First-principles data

monoclinic Cd2Sn2Sb3As in C2, Al interstitial defect / a hydrogen-like model (on r2SCAN+rVV10's band mass) (remark: a hydrogen-like estimate) / defect's donor level, below the conduction-band bottom 0.00 eV / defect's deepest level, from the nearer band edge 0.00 eV
triclinic Ga7AlO12 in P-1, S interstitial defect / r2SCAN, against HSE06's band edges / defect's donor level, below the conduction-band bottom 1.98 eV / defect's acceptor level, above the valence-band top 4.03 eV / defect's deepest level, from the nearer band edge 2.19 eV
keutschite (AgCu2AsS4), Li interstitial defect / r2SCAN, against HSE06's band edges / defect's donor level, below the conduction-band bottom 0.23 eV / defect's deepest level, from the nearer band edge 0.23 eV
ilmenite-type MgSnO3 in R-3, Sb on Sn's site / r2SCAN, against HSE06's band edges / defect's donor level, below the conduction-band bottom 0.67 eV / defect's deepest level, from the nearer band edge 0.67 eV
orthorhombic Ca2Sc2O5 in Pbam, H interstitial defect / r2SCAN, against HSE06's band edges / defect's donor level, below the conduction-band bottom 1.38 eV / defect's deepest level, from the nearer band edge 1.38 eV / defect's acceptor level, above the valence-band top 3.59 eV / formation energy of interstitial H⁺ at the valence-band top, from H2 gas -1.76 eV
orthorhombic InGa2AlAs4 in Pmn21, H interstitial defect / r2SCAN+rVV10, against HSE06's band edges / defect's donor level, below the conduction-band bottom 0.77 eV / defect's acceptor level, above the valence-band top 0.65 eV / defect's deepest level, from the nearer band edge 0.65 eV / formation energy of interstitial H⁺ at the valence-band top 1.37 eV
monoclinic Sr7W4O19 in C2/m, Ta dopant on a W site / r2SCAN, against HSE06's band edges / defect's donor level, below the conduction-band bottom 2.99 eV / defect's acceptor level, above the valence-band top 1.21 eV / defect's deepest level, from the nearer band edge 1.21 eV
orthorhombic Ti3GeO8 in C222, In dopant on a Ti site / r2SCAN, against HSE06's band edges / defect's donor level, below the conduction-band bottom 3.05 eV / defect's deepest level, from the nearer band edge 1.01 eV / height of In's acceptor level above the valence-band top 1.01 eV
alpha-Ga4GeO8, vanadium dopant on a Ge site / r2SCAN, against HSE06's band edges / defect's donor level, below the conduction-band bottom 2.46 eV / defect's acceptor level, above the valence-band top 3.64 eV / defect's deepest level, from the nearer band edge 1.79 eV
cubic Mg3CdS4 in P-43m, Mo dopant on a Mg site / r2SCAN, against HSE06's band edges / defect's donor level, below the conduction-band bottom 0.75 eV / defect's acceptor level, above the valence-band top 3.02 eV / defect's deepest level, from the nearer band edge 1.67 eV
tetragonal Zn5In4Ga4S17 in I-4, Sb dopant on a S site / r2SCAN+rVV10, against HSE06's band edges / defect's donor level, below the conduction-band bottom 1.41 eV / Sb's acceptor level above the valence-band top 1.90 eV / defect's deepest level, from the nearer band edge 1.20 eV
triclinic In4Sn3O12 in P-1, S interstitial defect / a hydrogen-like model (on r2SCAN's band mass) (remark: a hydrogen-like estimate) / defect's donor level, below the conduction-band bottom 0.01 eV
Ruddlesden-Popper Ba2ZrO4, H interstitial defect / r2SCAN, against HSE06's band edges / defect's donor level, below the conduction-band bottom 1.34 eV / defect's deepest level, from the nearer band edge 1.34 eV / defect's acceptor level, above the valence-band top 3.26 eV / formation energy of interstitial H⁺ at the valence-band top, from H2 gas -1.73 eV
orthorhombic AgHg2BS4 in Pmn21, Cu dopant on a Hg site / r2SCAN, against HSE06's band edges / defect's donor level, below the conduction-band bottom 1.37 eV / defect's acceptor level, above the valence-band top 0.67 eV / defect's deepest level, from the nearer band edge 0.67 eV
ZnIn2SnAs4 in I-42m, interstitial Cl / a hydrogen-like model (on r2SCAN+rVV10's band mass) (remark: a hydrogen-like estimate) / defect's donor level, below the conduction-band bottom 0.00 eV / defect's deepest level, from the nearer band edge 0.00 eV
tetragonal Al2CTe in I-42d, Zn interstitial defect / a hydrogen-like model (on r2SCAN's band mass) (remark: a hydrogen-like estimate) / defect's donor level, below the conduction-band bottom 0.03 eV / defect's deepest level, from the nearer band edge 0.10 eV
tetragonal Ba7SrTi8O24 in I4mm, H interstitial defect / a hydrogen-like model (on r2SCAN's band mass) (remark: a hydrogen-like estimate) / defect's donor level, below the conduction-band bottom 0.00 eV / defect's deepest level, from the nearer band edge 0.00 eV
Ca4HfZr3S12 in R3, Na on Ca's site / r2SCAN, against HSE06's band edges / defect's donor level, below the conduction-band bottom 2.40 eV / defect's acceptor level, above the valence-band top 0.59 eV / defect's deepest level, from the nearer band edge 0.59 eV